crystal & symmetry & system & theory & remark & result \\
\hline
orthorhombic AgCsCl$_{2}$ & - & v$_{\mathrm{Ag}}$ center, in the growth that favours it most & r2SCAN+rVV10 with HSE06 band edges & further charges may be stable & E$_{form}$ (E$_{F}$ at midgap) -0.17 eV \\
AlB$_{2}$P$_{2}$As & I$\bar{4}$m2, #119 & - & DFT (PBEsol) & - & speed of sound (shear waves, polycrystal) 5.082 km/s; Debye temperature derived from elastic moduli 678.5 K \\
TlNbO3 & R-3 & - & HSE06 hybrid DFT & - & calculated minimum direct band gap 3.77 eV; calculated band gap including spin-orbit coupling 2.96 eV; calculated minimum vertical band gap in the presence of SOC 3.50 eV \\
TiNb2Pb & P42/mmc & - & DFT-LDA & - & calculated band-gap energy 0.00 eV \\
indium gallium oxide InGa$_{3}$O$_{6}$ & P$\bar{1}$, #2 & - & r2SCAN meta-GGA & - & In-projected mean phonon frequency 180 cm⁻¹; Ga-projected mean phonon frequency 243 cm⁻¹; O-projected mean phonon frequency 475 cm⁻¹ \\
half-Heusler CuMgSb & - & - & r2SCAN meta-GGA & - & temperature coefficient of resistivity at 300 K 0.36 % per K; electrical resistivity at 77 K 4.3 μΩ·cm; electrical resistivity ρ at 300 K of a 8 nm wire oriented along the most favourable of the three axes 80 μΩ·cm; current-weighted average electron MFP ⟨ℓ⟩ at 300 K 27 nm; Drude lifetime τ$_{D}$ at T = 300 K 40 fs; electronic thermal conductivity from the Wiedemann–Franz law at 300 K 28 W/m-K \\
rutile magnesium fluoride & - & Mg$_{\mathrm{i}}$ center & r2SCAN with HSE06 band edges & further charges may be stable & ZPL for capture of a valence-band hole (initial charge state 0) 7.92 eV; Franck–Condon shift for hole capture at charge 0 2.08 eV; ⟨ħω⟩ (h⁺ capture, initial q = 0) 51 meV; lower bound on the Huang–Rhys factor S for hole capture in charge state 0 41.1; classical hole capture barrier (q = 0) 4.08 eV; emission maximum assuming radiative hole capture by a center of charge 0 5.83 eV \\
MgPtAg intermetallic & C2/m, #12 & - & r2SCAN meta-GGA & - & absorptive part ε$_{2}$ of the interband dielectric function averaged from 800 to 2500 nm 25 \\